DFT results

Ca2BiMnO6 (space group Cmc21) was studied in r²SCAN+U, where its mh* (∥ c) equals 1.8 m_0, its effective mass of holes in the b direction equals 4.9 m_0 and its hole eff. mass (a direction) equals 12 m_0. Within r²SCAN+U shifted to the HSE06 gap, monoclinic LaU2O7 (space group P2_1/m) is found to have a refractive index extrapolated to infinite wavelength of 2.42, an electronic contribution to the dielectric constant of 5.84, a 589 nm refractive index of 2.63, a long-wavelength birefringence of 0.116, a birefringence at a wavelength of 589 nm of 0.259 and a direct absorption edge (α = 1 μm⁻¹) of 2.33 eV.